Calculated properties

Calculations on Na3La2TmTe6 (C2/m) with r2SCAN+rVV10 yield a nearest-neighbour bond length d(Tm–Te) of 3.07 Å, a nearest-neighbour bond length d(Na–Te) of 3.20 Å and a nearest-neighbour bond length d(La–Te) of 3.21 Å. Calculations on Sn<sub>2</sub>Ca<sub>4</sub>TeSe<sub>5</sub> (C2/m, monoclinic) with r²SCAN yield an E<sub>f</sub> of -1.58 eV atom⁻¹. Calculations on EuMn2AsN (Cmcm) with r²SCAN yield a G of 57 GPa and an E-modulus of 137 GPa. Calculations on BaK<sub>2</sub>GeO<sub>4</sub> (I-4, tetragonal) with r2SCAN shifted to the HSE06 gap yield a long-wavelength limit of the optical refractive index n<sub>∞</sub> of 1.66, an ε<sub>inf</sub> of 2.76, a refractive index at a wavelength of 589 nm of 1.69, an optical birefringence (λ → ∞) of 0.016, a Δn(589 nm) of 0.015 and an Abbe number (ν<sub>d</sub>) of 40. With r2SCAN+rVV10 with HSE06 band edges, we obtain for a Eu-for-Ba substitution in rock salt barium monosulfide (remark: further charges may be stable) a zero-phonon line energy E<sub>ZPL</sub> for capture of an electron by the defect with charge +1 of 1.85 eV, a structural relaxation energy after a defect of charge +1 captures an electron of 0.45 eV, an average phonon energy ⟨ħω⟩ for electron trapping at a defect of charge +1 of 25 meV, a lower limit of the Huang-Rhys parameter for electron capture at q = +1 of 18.3, a classical ΔE<sub>b</sub> for nonradiative electron capture at charge +1 of 1.08 eV and a luminescence peak if a centre of charge +1 captures an electron radiatively of 1.40 eV. With r²SCAN, we obtain for CuCo<sub>4</sub>Ti<sub>3</sub> (R-3m, rhombohedral) an average volume per atom of 12.5 A^3/atom. Calculations on Ba<sub>2</sub>SiP<sub>2</sub> (P2<sub>1</sub>/c, monoclinic) with r2SCAN with spin–orbit coupling yield a valence-band spin splitting of 0.00 meV, a valence-band spin-splitting coefficient α of 0.00 eV Å, a spin splitting of the conduction band of 0.00 meV and a k-linear conduction-band spin-splitting coefficient of 0.00 eV Å. With GGA-PBEsol, we obtain for a Ge-for-Ga substitution in GaLa<sub>2</sub>N<sub>3</sub> (C2/c, monoclinic) (1/4 substitution) a calculated largest E<sub>g</sub> near the Fermi energy of 1.458 eV and a calculated E<sub>LUMO</sub> − E<sub>HOMO</sub> of 0.000 eV. Calculations on AgCa<sub>5</sub> (Pnma, orthorhombic) with r²SCAN yield an average Bader volume of Ca of 30.8 Å3 and an average Bader volume of Ag of 71.6 Å3. Calculations on AgNiCu<sub>2</sub>Co<sub>2</sub> (Amm2, orthorhombic) (periodic 1/1 multilayer) with GGA-PBEsol yield an E<sub>f</sub> of 0.27 eV atom⁻¹. Calculations on Ta<sub>2</sub>Mg<sub>2</sub>CuO<sub>8</sub> (C2/c, monoclinic) with HSE yield a calculated band gap of 3.52 eV. Calculations on Ta<sub>2</sub>K<sub>3</sub>SbO<sub>9</sub> (P-3m1, trigonal) with r2SCAN+D3(BJ)-ATM yield a static ε<sub>r</sub> of 31.5. Calculations on a Cl-for-O substitution in dipotassium sodium citrate (P-1, triclinic) (Wyckoff 2i, x = 0.41, y = 0.09, z = 0.2, at equilibrium with the decomposition phases) with r2SCAN+rVV10 with HSE06 band edges yield a defect formation energy at the valence band maximum (q = +1) of -0.09 eV, a defect formation energy at the valence band maximum (q = 0) of 2.90 eV and a defect formation energy at the valence band maximum (q = -1) of 7.00 eV. With r²SCAN, we obtain for W<sub>5</sub>Ti (Cmmm, orthorhombic) an orbital-resolved DOS at E<sub>F</sub> for Ti 3d (eV⁻¹ per Ti atom) of 0.60 and an orbital-resolved DOS at E<sub>F</sub> for W 5d (eV⁻¹ per W atom) of 0.36. With r2SCAN+rVV10, we obtain for the (110) surface of ReGaSi (P4/nmm) (4.5 Å film) a vacuum work function of 4.51 eV. With r2SCAN+U, we obtain for TiCr<sub>2</sub>ZnO<sub>6</sub> (R3, rhombohedral) a stiffness matrix element C<sub>11</sub> of 361 GPa, a stiffness matrix element C<sub>12</sub> of 168 GPa, a stiffness matrix element C<sub>13</sub> of 142 GPa, a stiffness matrix element C<sub>33</sub> of 303 GPa, a stiffness matrix element C<sub>44</sub> of 91.2 GPa and a stiffness matrix element C<sub>14</sub> of 4.0 GPa. With r2SCAN+U, we obtain for VMg<sub>3</sub>O<sub>4</sub> (R-3m, rhombohedral) a stabilisation energy of spiral magnetic order with respect to the lowest-energy collinear order of 10.1 meV per magnetic atom, a spin-spiral rotation angle per unit length of 403 ° per nm, a pitch length of the magnetic spiral of 9 Å and a spin-spiral turn angle between the closest neighbors that turn, measured from collinear alignment of 60 degrees. With r²SCAN, we obtain for the (107) surface of Ru2PtGa4 (I4/mmm) a vacuum work function of 4.68 eV. Calculations on AlCo<sub>2</sub>Ge<sub>2</sub> (P-3m1, trigonal) ((0001) in-plane biaxial strain of +1%) with GGA-PBEsol yield a frequency of the lowest Γ-point optical mode (negative values denote imaginary frequencies) of 145.3 cm^-1. With r²SCAN, we obtain for FeVB (P-62m, hexagonal) a stiffness matrix element C<sub>11</sub> of 482 GPa, a stiffness matrix element C<sub>12</sub> of 97.0 GPa, a stiffness matrix element C<sub>13</sub> of 167 GPa, a stiffness matrix element C<sub>33</sub> of 417 GPa and a stiffness matrix element C<sub>44</sub> of 223 GPa. With HSE, we obtain for ZnHg<sub>2</sub>CaS<sub>4</sub> (P3m1, trigonal) a calculated smallest direct gap of 1.386 eV. Calculations on HfNbCu2Si4 (P4mm) with GGA-PBEsol yield a frequency of the lowest Γ-point optical mode (negative values denote imaginary frequencies) of 125.9 cm^-1, a basal-plane resistivity due to electron-phonon scattering at 300 K of 15.12 micro-ohm cm, a ρ<sub>ph</sub>(300 K) along c of 62.98 micro-ohm cm, an electron-phonon coupling parameter of 0.180 and an electron MFP at 300 K of 16.76 nm. With r²SCAN, we obtain for Zn<sub>2</sub>AgIr (P4/mmm, tetragonal) a mean net atomic charge of Ir from Bader analysis of -0.86 e, a mean net atomic charge of Ag from Bader analysis of -0.13 e and a mean net atomic charge of Zn from Bader analysis of 0.49 e. Calculations on Rh<sub>5</sub>RuV<sub>6</sub> (P2/m, monoclinic) with r²SCAN yield a (ρλ)_max (worst transport axis) of 23.2 ×10⁻¹⁶ Ω m². With r²SCAN, we obtain for GeN3Br (P21/m) an average volume per atom of 18.9 A^3/atom. Calculations on InNb<sub>4</sub>B<sub>2</sub>P (P-6m2, hexagonal) with r²SCAN yield an average Bader volume of Nb of 13.9 Å3, an average Bader volume of In of 24.3 Å3, an average Bader volume of B of 12.6 Å3 and an average Bader volume of P of 18.1 Å3. With r2SCAN+D4, we obtain for HgSe (C2/c) an E<sub>f</sub> of -0.23 eV atom⁻¹. As measured, HgSe (α, F-43m) has a formation enthalpy of -58 kJ/mol, or -0.301 eV/atom (298 K, average of high-temperature measurements, third law vapour pressure). With r²SCAN, we obtain for Ga<sub>2</sub>Ag<sub>9</sub>La<sub>3</sub> (Immm, orthorhombic) an orbital-resolved DOS at E<sub>F</sub> for La 5d (eV⁻¹ per La atom) of 1.05, an orbital-resolved DOS at E<sub>F</sub> for La 4f (eV⁻¹ per La atom) of 0.12, an orbital-resolved DOS at E<sub>F</sub> for Ag 4d (eV⁻¹ per Ag atom) of 0.044, an orbital-resolved DOS at E<sub>F</sub> for Ga 4s (eV⁻¹ per Ga atom) of 0.037 and an orbital-resolved DOS at E<sub>F</sub> for Ga 4p (eV⁻¹ per Ga atom) of 0.64. With r²SCAN, we obtain for L12 trinickel aluminide ((001) in-plane biaxial strain of +0.8%) a frequency of the lowest Γ-point optical mode (negative values denote imaginary frequencies) of 213.6 cm^-1. With HSE, we obtain for wolframite-type FeMoO4 (P2/c) (remark: doubtful) a calculated band gap of 0.35 eV. Calculations on NiMnV<sub>6</sub> (P4/mmm, tetragonal) with r²SCAN yield a μ_Mn of 1.72 Bohr magnetons and a μ_Ni of -0.23 Bohr magnetons. Calculations on Ca vacancy in pseudowollastonite (CaSiO3) (C2/c) (site 4a at 0 0 0, in the growth that favours it most) with r2SCAN with HSE06 band edges (remark: further charges may be stable) yield a defect formation energy at the valence band maximum (q = +2) of 5.72 eV, a defect formation energy at the valence band maximum (q = -1) of 5.95 eV and a defect formation energy at the valence band maximum (q = -2) of 8.19 eV.